Calculated properties

TiZrHf₂O₈ (P4̄2m, No. 111) / DFT (PBEsol) (remark: doubtful) / electron effective mass 1.92 m₀
YCsSe₃O₈ (P1̄, No. 2) / r2SCAN meta-GGA / electron effective mass 2.00 m₀
Ba2EuV2O8 (R-3m) / r2SCAN meta-GGA / electron effective mass 2.10 m₀
Ra3CoTa2O9 (P-3m1) / r²SCAN+U / electron effective mass 1.70 m₀
Rb4OICl (Cmcm) / r²SCAN+rVV10 / electron effective mass 0.42 m₀
VCaO₂ (R3̄m, No. 166) / r²SCAN+U / electron effective mass 2.20 m₀
Ga₅InP₆ (Pmm2, No. 25) / DFT-LDA (remark: doubtful) / electron effective mass 0.19 m₀
AlNaSbH (R3m, No. 160) / DFT (PBEsol) / electron effective mass 0.32 m₀